DFT results

Formula  Space group  Theory  Result
La4CuMn3O12  P-1  r2SCAN+U  ΔH_f -2.87 eV atom⁻¹
Co3Pt  Pmm2  r²SCAN  ΔH_f -0.05 eV atom⁻¹
O4SnZr  Cmmm  Boltzmann equation in r2SCAN  coherence fraction κ_C/(κ_P + κ_C) at 300 K from r2SCAN BTE calculations 1.00 %; ratio of κ_L in the most conductive direction to that in the least conductive at 300 K (Boltzmann transport, r²SCAN) 1.62; lowest directional κ_L at 300 K (r2SCAN, phonon BTE) 24.22 W/(m K); r2SCAN Boltzmann-equation mean phonon linewidth relative to frequency at 300 K 1.30 %; average lattice thermal conductivity at 300 K from the Boltzmann transport equation with r2SCAN 29.75 W/(m K); average lattice thermal conductivity at 300 K for a grain size of 20 nm (r2SCAN) 9.44 W/(m K)
hexagonal InGaO3  P63/mmc  r²SCAN  magnetization M 0.00 μB/atom